tetragonal Y₄PtIn₃ [P4/mmm, No. 123] by r²SCAN → conventional cell volume (8 atoms) 202.0 Å³
AgMo3 [R-3m] by PET-OMat-S (machine-learned potential) → conventional cell volume (hexagonal axes) 194.7 Å³, number of atoms in the cell 12
rock-salt SrS by GGA-PBEsol → conventional cell volume 212.6 Å³, number of atoms in the cell 8
trigonal AlB₅N₆ [P31m, No. 157] by PET-OMAD-S (machine-learned potential) → conventional cell volume (Z = 1) 78.58 Å³
AlB2-type MoB₂ by GGA-PBEsol → conventional cell volume 25.92 Å³, number of formula units Z 1
monoclinic Cu₂CdSiSSe₃ [Cm, No. 8] by HSE → conventional cell volume (Z = 2) 349.0 Å³
Ca2LaS3 [P-3m1] by r²SCAN → conventional cell volume (6 atoms) 143.3 Å³
trigonal Ag₄PbSI₄ [P3m1, No. 156] by PBE0 → conventional cell volume (Z = 1) 336.6 Å³, volume per atom 33.66 Å³